{"formula": "Sn2BaO3", "sg": "C2/c, No. 15", "case": "In_Sn", "xc": "r2SCAN with HSE06 band edges", "(0/-) charge transition level above the VBM [eV]": 0.63, "(0/-) charge transition level below the CBM [eV]": 1.10}
{"formula": "SrGa2O4", "sg": "P21/c", "case": "Tb on Sr's site, site 4e at 0.46 0.74 0.15", "xc": "hybrid DFT (HSE06)", "remark": "4f levels left out", "(+/0) charge transition level above the VBM [eV]": 4.88, "(+/0) charge transition level below the CBM [eV]": 0.05}
{"formula": "IrP2", "sg": "P2_1/c, No. 14", "case": "H_i", "xc": "r2SCAN with HSE06 band edges", "remark": "further charges may be stable", "(+/-) charge transition level above the VBM [eV]": 1.06, "(+/-) charge transition level below the CBM [eV]": 0.10}
{"formula": "TiSnO4", "sg": "I41md", "case": "Al on Sn's site", "xc": "hybrid DFT (HSE06)", "(+/0) charge transition level above the VBM [eV]": 0.45, "(+/0) charge transition level below the CBM [eV]": 2.98, "(0/-) charge transition level above the VBM [eV]": 0.57, "(0/-) charge transition level below the CBM [eV]": 2.87}
{"formula": "DyTlSe2", "sg": "R-3m, No. 166", "case": "Dy_i", "xc": "r2SCAN+rVV10 with HSE06 band edges", "remark": "4f levels left out", "(3+/2+) charge transition level above the VBM [eV]": 0.51, "(3+/2+) charge transition level below the CBM [eV]": 1.19, "(2+/+) charge transition level above the VBM [eV]": 0.53, "(2+/+) charge transition level below the CBM [eV]": 1.17, "(+/0) charge transition level above the VBM [eV]": 1.26, "(+/0) charge transition level below the CBM [eV]": 0.44}
{"formula": "Pd3Nb2Se8", "sg": "Pbam, No. 55", "case": "F_Se, site 4h at 0.07 0.38 0.5", "xc": "r2SCAN with HSE06 band edges", "(+/0) charge transition level above the VBM [eV]": 0.67, "(+/0) charge transition level below the CBM [eV]": 0.34, "(0/-) charge transition level above the VBM [eV]": 0.99, "(0/-) charge transition level below the CBM [eV]": 0.01}
{"formula": "CuY3SiS7", "sg": "P6_3, No. 173", "case": "N_S, site 6c at 0.11 0.58 0.74", "xc": "r2SCAN with HSE06 band edges", "(+/-) charge transition level above the VBM [eV]": 0.52, "(+/-) charge transition level below the CBM [eV]": 2.23}
{"formula": "C8H8Cu2N8", "sg": "P2_1/c, No. 14", "case": "Si_N, site 4e at 0.32 0.04 0.6", "xc": "hybrid DFT (HSE06)", "(+/0) charge transition level above the VBM [eV]": 0.89, "(+/0) charge transition level below the CBM [eV]": 3.20, "(0/-) charge transition level above the VBM [eV]": 2.13, "(0/-) charge transition level below the CBM [eV]": 1.96}
{"formula": "Cd2HgSe2S", "sg": "Cmc2_1, No. 36", "case": "H_i", "xc": "hybrid DFT (HSE06)", "(+/0) charge transition level above the VBM [eV]": 1.20, "(+/0) charge transition level below the CBM [eV]": 0.00}
{"formula": "wurtz-stannite CdCu2SiSe4", "case": "Cu_Cd", "xc": "DD-RSH-CAM", "(0/-) charge transition level above the VBM [eV]": 0.79, "(0/-) charge transition level below the CBM [eV]": 1.34}
{"formula": "GeS", "sg": "P21/m", "case": "Li on Ge's site", "xc": "r2SCAN+rVV10 with HSE06 band edges", "remark": "The perfect crystal gains by a distortion that a defect or a carrier set off in another calculation, so it is probably unstable at 0 K, and these numbers are for the undistorted form", "(0/-) charge transition level above the VBM [eV]": 0.01, "(0/-) charge transition level below the CBM [eV]": 0.46}
{"formula": "SnSrO3", "sg": "Imma, No. 74", "case": "Co_Sn", "xc": "r2SCAN with HSE06 band edges", "remark": "further charges may be stable; The perfect crystal gains by a distortion that a defect or a carrier set off in another calculation, so it is probably unstable at 0 K, and these numbers are for the undistorted form", "(2+/+) charge transition level above the VBM [eV]": 0.59, "(2+/+) charge transition level below the CBM [eV]": 2.88, "(+/0) charge transition level above the VBM [eV]": 1.18, "(+/0) charge transition level below the CBM [eV]": 2.29, "(0/-) charge transition level above the VBM [eV]": 1.73, "(0/-) charge transition level below the CBM [eV]": 1.74}